With r2SCAN+U, we obtain for Cu₃Ti₂Os₂O₁₂ (#201) a formation energy of -1.75 eV per atom. Calculations on Ag3Zn5Al3 (P3m1) with r2SCAN meta-GGA yield a reflectance at 58.4 nm by TDDFT of 3.5 %, a reflectance at 30.4 nm by TDDFT of 0.52 %, a depth of absorption at 58.4 nm by TDDFT of 16.1 nm and a depth of absorption at 30.4 nm by TDDFT of 18.2 nm. Calculations on potassium oxide (K₂O) (#227) with a fit to the RPA's screening (on r2SCAN's bands) yield an inverse range of the screening of 0.95 Å⁻¹. With r2SCAN+U, we obtain for GeV2O6 (P-1) (at 600 K) a median free path (heat carriers) of 12 nm, a median speed (heat carriers) of 4.1 km/s and a median lifetime (heat carriers) of 2.7 ps. Calculations on antisite beryllium on the lithium sublattice in LiBeP (#129) with r2SCAN with HSE06 band edges yield a zero phonon line (hole capture at charge 0) of 1.60 eV, a relaxation energy (hole capture at charge 0) of 0.27 eV, an emission peak if radiative (hole capture at charge 0) of 1.33 eV and an emission width at 300 K (hole capture at charge 0) of 0.31 eV. With r2SCAN with HSE06 band edges, we obtain for interstitial H in Na2Ga2GeO6 (C2/m) (remark: further charges may be stable) a unpaired electrons (charge +1) of 0.00 and a unpaired electrons (charge 0) of 1. Calculations on Zr on Ga2AsP(110) with r2SCAN meta-GGA yield an interface energy of -2.10 J/m². With r2SCAN+rVV10, we obtain for MoVSe₄ (#187) a largest spin moment on one atom of 1.095 μB. With TPSS, we obtain for TiPt7 (Fm-3m) a density of states within about 0.2 eV of the Fermi level of 1.048 states/eV per atom. With r2SCAN meta-GGA, we obtain for ScZrFe2 (P4/mmm) a plasma frequency of 4.97 eV, a rms Fermi velocity of 3.81 ×10⁵ m/s, a resistivity times mean free path of 8.55 ×10⁻¹⁶ Ω m², a lowest plasma frequency of 4.76 eV, a highest plasma frequency of 5.08 eV and a resistivity times mean free path along best axis of 7.89 ×10⁻¹⁶ Ω m². With r2SCAN+rVV10, we obtain for C₃H₄KN₇O (100) (#4) (terminated by 2 H over CN (out of CH₂N), half a layer of N₄O₂, C, 2 H (out of CH₂N) and C, from the bulk band edges) a surface ionization energy of 6.16 eV. With r2SCAN+rVV10, we obtain for Rb2MnSc2Te6 (C2/m) a volume of 34.5 Å³ per atom. With a dielectric-dependent hybrid + SOC, we obtain for β-Al0.75Ga1.25O3/β-Al0.5In0.5GaO3 on β-Ga2O3(010) (remark: this method failed a lab check: barrier for holes) a hole barrier from the first layer into the second of -0.212 eV. With HSE06 hybrid DFT, we obtain for Ca₂ZnO₂Br₂ (#12) a volume of 19.8 Å³ per atom. With r2SCAN meta-GGA, we obtain for PdAu₁₄Sb (#38) a volume of 17.8 Å³ per atom. With r2SCAN meta-GGA, we obtain for MgNi₃B₂ (#181) a bulk modulus of 208 GPa. Calculations on Cs₂Na₃TlO₄ (#14) with r2SCAN meta-GGA yield a mean Bader charge (Cs) of 0.79 e, a mean Bader charge (Na) of 0.85 e, a mean Bader charge (Tl) of 1.23 e and a mean Bader charge (O) of -1.34 e. Calculations on bismuth orthoborate (BiBO₃) (#167) with r2SCAN shifted to the HSE06 gap yield an onset of direct absorption at 1 per μm of 4.47 eV, a calculated onset above band gap of 0.76 eV, an onset of direct absorption at 10 per μm of 4.54 eV, a direct absorption at 589 nm of 0.00 per μm and an efficiency of an ideal solar cell 0.5 μm thick by direct absorption of 0.0 %. Calculations on In3AlAs4 (P-43m) with r2SCAN meta-GGA yield a Frohlich mass (hole) of 0.56 m_e and a Frohlich mass (electron) of 0.053 m_e. Calculations on sodium hexafluorocobaltate(III) (Na₃CoF₆) (#14) with r2SCAN+U yield a nearest neighbours (Co–F) of 1.91 Å and a nearest neighbours (Na–F) of 2.20 Å. With r2SCAN meta-GGA, we obtain for LiMn₂Te₃ (#182) a largest atomic moment of 4.40 μB, a magnetisation of 0.73 T, a size of the spin polarisation at Fermi level of 99 % and a lead of parallel spins over the best other order of 8 meV per magnetic atom. With r2SCAN meta-GGA, we obtain for SrPd₄Al₈ (#139) a width of hyperbolic range of 0.00 eV and a mean interband ε2 from 800 to 2500 nm of 37. With GGA-PBEsol, we obtain for A15 Ta3Ge (Pm-3n) (remark: without LO-TO splitting) a highest zone-center phonon frequency of 188 cm⁻¹. Calculations on Gd₂Be₂GeSi (#187) with r2SCAN meta-GGA yield a states at the Fermi level of 0.40 per eV per atom.